1. cubic inverse perovskite Ca$_{3}$GeO: HSE06 unit cell volume (5 atoms) 104.9 Å³
2. Zn$_{2}$BeHgS$_{4}$ (R3m, no. 160): PBEsol unit cell volume (hexagonal axes) 463.5 Å³, number of atoms in the cell 24
3. GaAlCuS$_{3}$Br (Cm, no. 8): PET-MAD-S 1.6 (machine-learned potential) unit cell volume (Z = 2) 301.5 Å³
4. Fe$_{3}$MgO$_{6}$ (R3, no. 146): r2SCAN unit cell volume (hexagonal axes, 30 atoms) 296.7 Å³
5. KGaGe (P63/mmc): r2SCAN+rVV10 unit cell volume (Z = 2) 164.2 Å³
6. ZnIrRh$_{2}$MgY (P3m1, no. 156): r2SCAN unit cell volume (6 atoms) 95.64 Å³
7. 3C-carborundum: revPBE+D3(BJ) unit cell volume (8 atoms) 81.22 Å³
8. MoFe3 (Fm-3m): r2SCAN unit cell volume 201.4 Å³, number of atoms in the cell 16
9. RbKSr2Bi2 (P4mm): r2SCAN unit cell volume 283.0 Å³, number of formula units Z 1, volume per atom 47.16 Å³
10. AlGaIr$_{2}$ (Fm$\bar{3}$m, no. 225): r2SCAN unit cell volume 217.9 Å³, number of formula units Z 4
11. B2 FeTi: TPSS unit cell volume 25.14 Å³, number of formula units Z 1, volume per atom 12.57 Å³
12. GeSi$_{2}$C$_{2}$Sn (Cm, no. 8): PBEsol unit cell volume 181.0 Å³, number of formula units Z 2
13. MgZn2O3 (P3m1): rigid-ion Morse (force field) unit cell volume (Z = 1) 70.82 Å³
14. Sn$_{5}$Ba (P6/mmm, no. 191): SCAN unit cell volume 179.5 Å³, number of formula units Z 1
15. LuPrO$_{3}$ perovskite: r2SCANh unit cell volume 287.8 Å³, number of atoms in the cell 20
16. Pt$_{4}$Zr$_{4}$SiGe$_{3}$ (Pm, no. 6): PBEsol unit cell volume 199.4 Å³, number of formula units Z 1, volume per atom 16.61 Å³